Calculated properties

r2SCAN run on Gd3Y13O24 (P1) finished: atomic volume = 15.1 A^3/atom
r2SCAN run on Ir₆InSn₂B₃ (P6̄2m, hexagonal) finished: atomic volume = 15.0 A^3/atom